Calculated properties

According to DFT (r2SCAN), orthorhombic GaBiO4 [Cmmm] (remark: doubtful) has a lowest optical phonon at the zone centre (negative if imaginary) of 91.24 cm⁻¹.
According to DFT (r2SCAN), monoclinic Ca2Ce3PuN6 [C2/m] has a mean Bader basin volume (Ca) of 12.6 Å³, a mean Bader basin volume (Ce) of 17.3 Å³, a mean Bader basin volume (Pu) of 18.2 Å³ and a mean Bader basin volume (N) of 15.8 Å³.
According to G₀W₀@r2SCAN, tetragonal PdAu3 [I4/mmm] has a lifetime of electrons at 2 eV by G0W0 of 13.1 fs, an inelastic mean free path of electrons at 2 eV by G0W0 of 18.8 nm, an inelastic mean free path of electrons at 5 eV by G0W0 of 3.5 nm, a lifetime of holes at 2 eV by G0W0 of 5.6 fs and an inelastic mean free path of holes at 2 eV by G0W0 of 1.5 nm.
According to r2SCAN+U shifted to the HSE06 gap, monoclinic Cs4Rb2ZnCoO5 [Cm] has a refractive index at long wavelengths of 1.84, an electronic permittivity of 3.40, a refractive index at 589 nm of 1.91, a birefringence at long wavelengths of 0.052, a birefringence at 589 nm of 0.073 and an onset of direct absorption at 1 per μm of 2.99 eV.
According to DFT (r2SCAN), La8ZnGa2 [C2/m] has a bulk modulus of 34 GPa.
According to r2SCAN+rVV10, the (100) surface of Bi2In3S7 [Cmc21] has a surface ionization energy of 5.59 eV.
According to r2SCAN+rVV10 with HSE06 band edges, a MoSe2/antimonene heterobilayer has an electron barrier from the lower sheet into the upper of -0.356 eV.
According to DFT (r2SCAN), Ba2GdNbO6 [I4/m] has an effective density of valence states at 300 K of 1.1e+20 per cm³, a distance to the next valence band of its spin of 0.00 eV and a distance to the valence top of the other spin of 0.15 eV.
At the r2SCAN+rVV10 level, CuZnBi [Cmcm] shows a lattice constant a of 3.224 Å, a lattice constant b of 19.31 Å, a density of 9.274 g/cm³ and a mean distance to the nearest neighbour of 2.638 Å.
According to SevenNet-l3i5 (machine-learned potential), rhombohedral SrLa2TiO6 [R-3] has a lowest optical phonon at the zone centre (negative if imaginary) of 85.93 cm⁻¹.
According to r2SCAN+rVV10, orthorhombic CsBi3Se5 [Pnma] has an energy above hull of 0.0 meV/atom, a cohesive energy of 3.12 eV/atom, a density of 6.59 g/cm³ and a formation energy with spin-orbit coupling of -0.591 eV/atom.
According to HSE06 + SOC, Zn0.5625Cd0.0625Mg0.375S0.125Te0.875/In0.125Al0.6875Ga0.1875Sb on GaSb(110) has a hole barrier from the first layer into the second of -0.999 eV, a theoretical first layer's gap of 2.128 eV and a theoretical second layer's gap of 1.211 eV.